First-principles data

Within r2SCAN+rVV10, CsTlGeO2Se [P-1] is found to have a cell volume of 299.0 Å³ and a number of atoms in the cell of 12.
NdIr2 [Fd-3m] was studied in RPBE, where its cell volume (24 atoms) equals 463.0 Å³.
Within optB88-vdW, B1 TiC is found to have a cell volume (8 atoms) of 81.28 Å³.
Fe2Ru9Ag [P4/mmm] was studied in PBEsol, where its cell volume equals 157.3 Å³ and its number of atoms in the cell equals 12.
K4Ce3ZrS8 [R-3m] was studied in r2SCAN+rVV10, where its cell volume (hexagonal axes, 48 atoms) equals 1277 Å³.
Within r²SCAN, Ba2Co2O5 [I4/mmm] is found to have a cell volume of 248.8 Å³, a number of formula units Z of 2 and a volume per atom of 13.82 Å³.
Within MS2, rocksalt BaTe [Fm-3m] is found to have a cell volume of 347.6 Å³, a number of atoms in the cell of 8 and a volume per atom of 43.45 Å³.
Within r2SCAN+rVV10, TiO(NO3)2 [P2_1/c] is found to have a cell volume (40 atoms) of 523.2 Å³.
AgSi2As3 [Imm2] was studied in r²SCAN, where its cell volume (Z = 2) equals 267.0 Å³.
La2IrRh [Fm-3m] was studied in PBEsol, where its cell volume equals 353.9 Å³ and its number of atoms in the cell equals 16.
Within PBEsol, Ca2Al3InO8 [Pm] is found to have a cell volume of 157.0 Å³ and a number of formula units Z of 1.
PbGe4SiN8 [R3m] was studied in SCAN+rVV10, where its cell volume (hexagonal axes, 42 atoms) equals 439.2 Å³ and its volume per atom equals 10.46 Å³.